fluorite-type Al2Cu (space group Fm-3m) | DFT (PBE) | unit cell volume 192.8 Å³ | number of formula units Z 4 | volume per atom 16.07 Å³
ZrSSe (space group Pnma) | MACE-MPA-0 (machine-learned potential) | unit cell volume (Z = 4) 228.5 Å³
low-cristobalite aluminum phosphate (space group C222₁) | r2SCAN meta-GGA | conventional cell volume 352.1 Å³ | number of atoms in the cell 24
FeV₄S₈ (space group F4̄3m) | r2SCAN meta-GGA | unit cell volume 933.4 Å³ | number of atoms in the cell 52
SnGe₃ (space group P4̄m2) | GFN1-xTB (tight binding) | volume of the unit cell 104.3 Å³ | number of formula units Z 1
Co₂Al₅ (space group P6₃/mmc) | BEEF-vdW | volume of the unit cell (28 atoms) 387.5 Å³
V₃Mo₂ (space group R3̄m) | r2SCAN meta-GGA | cell volume V (hexagonal axes) 211.8 Å³ | number of formula units Z 3
NaLuO₂ (space group I4₁/amd) | HSE06 hybrid DFT | unit-cell volume (Z = 4) 206.1 Å³
K₂PbF₂Cl₂ (space group I4/mmm) | SevenNet-l3i5 (machine-learned potential) | cell volume V (Z = 2) 389.6 Å³
ordered AlP₀.₅Sb₀.₅ (space group Cm) | DFT-LDA | volume of the conventional unit cell (8 atoms) 152.3 Å³
Ge6SiC3 (space group Cm) | GFN1-xTB (tight binding) | volume of the conventional unit cell 330.7 Å³ | number of formula units Z 2
ZnPb₂ (space group I4/mcm) | PET-OMAD-S (machine-learned potential) | unit cell volume (Z = 4) 299.3 Å³
W₃TiSi₅ (space group Cm) | DFT (PBEsol) | unit-cell volume (Z = 2) 249.9 Å³
BaLaO₂I (space group I4mm) | MACE-MPA-0 (machine-learned potential) | volume of the unit cell 266.0 Å³ | number of formula units Z 2
TaMo₆ (space group R3̄) | DFT (PBEsol) | unit cell volume (hexagonal axes) 327.9 Å³ | number of formula units Z 3 | volume per atom 15.61 Å³
Na₂PdBr₆ (space group C2/m) | r2SCAN+rVV10 | volume of the conventional unit cell 515.0 Å³ | number of formula units Z 2
Ge₅Se₄Te (space group C2/m) | LAK | volume of the conventional unit cell 515.9 Å³ | number of formula units Z 2
LaY6Pd3 (space group P63mc) | DFT (PBE) | unit cell volume (Z = 2) 552.4 Å³
alpha-chromium | DFT (PBEsol) (remark: doubtful) | unit cell volume 22.29 Å³ | number of atoms in the cell 2
beta-HgS (space group F-43m) | DFT (PBE) | unit-cell volume 216.6 Å³ | number of formula units Z 4
ordered Hg₀.₅Zn₀.₅S₀.₅Se₀.₅ (space group P3m1) | PET-MAD-S 1.6 (machine-learned potential) | cell volume (8 atoms) 195.1 Å³
sphalerite zinc telluride | r2SCAN meta-GGA | volume of the conventional unit cell 228.6 Å³ | number of formula units Z 4 | volume per atom 28.58 Å³
MoSSe (space group P6̄m2) | GFN1-xTB (tight binding) (remark: doubtful: it relaxed to a cell whose proportions differ from the given one's by over 8%) | unit cell volume (12 atoms) 228.8 Å³ | volume per atom 19.07 Å³
YbIrIn₅ (space group P4/mmm) | r2SCAN-L | volume of the unit cell 162.8 Å³ | number of atoms in the cell 7 | volume per atom 23.25 Å³
Li2MgGa (space group Fm-3m) | r2SCAN meta-GGA | unit cell volume 261.9 Å³ | number of formula units Z 4 | volume per atom 16.37 Å³
AgBi2S3Cl (space group P21/m) | r2SCAN meta-GGA | volume of the unit cell (14 atoms) 331.1 Å³
RaEuF₅ (space group C2/c) | r2SCAN meta-GGA | unit cell volume 456.4 Å³ | number of formula units Z 4
Y2SnCl8 (space group C2/m) | r2SCAN+rVV10 | cell volume V (Z = 2) 562.3 Å³
MgHfPd₂ (space group Fm3̄m) | r2SCAN meta-GGA | unit-cell volume (16 atoms) 271.7 Å³
Ti₃TaN₄ (space group I4/mmm) | r2SCAN meta-GGA | volume of the conventional unit cell 156.6 Å³ | number of atoms in the cell 16
hafnium oxide (HfO₂) (space group Pbcn) | PET-MAD-S 1.6 (machine-learned potential) | unit-cell volume (12 atoms) 146.8 Å³
V₂Ru₃Ge₂ (space group R3m) | r2SCAN meta-GGA | volume of the unit cell (hexagonal axes, Z = 3) 303.6 Å³